DFT results

When the barium strontium hafnium selenide BaSrHf₃Se₈ (Cm) is calculated with DFT-r2SCAN, the cell volume V (26 atoms) is 779.3 Å³ and the volume per atom is 29.97 Å³.

When anti-ReO3 Cu₃N is calculated with vdW-DF-cx, the cell volume V (4 atoms) is 54.24 Å³ and the volume per atom is 13.56 Å³.